Calculated properties

| compound | space group | functional | E_form [eV atom⁻¹] |
|---|---|---|---|
| tetragonal CaZrRh2 | P4/mmm | r2SCAN meta-GGA | -0.72 |
| LiAgAl2Te4 | I-4 | r2SCAN meta-GGA | -0.65 |
| tetragonal Sr2CuO2Cl2 | I4/mmm | BLYP | -2.18 |
| rhombohedral AgZnAl2 | R3m | r2SCAN meta-GGA | -0.01 |
| Ca3Au3In | Pnma | r2SCAN meta-GGA | -0.82 |
| cubic RuRhP | F-43m | r2SCAN+SOC | -0.60 |
| orthorhombic YZn2Ga | Cmcm | PET-OMat-S (machine-learned potential) | -0.47 |
| YNiSi | Pnma | r2SCAN meta-GGA | -0.83 |